Calculated properties

SrCd3O4 in Pm-3m | vdW-DF-C09 | density of states N(E) averaged over approximately E_F ± 0.2 eV 0.172 states/eV per atom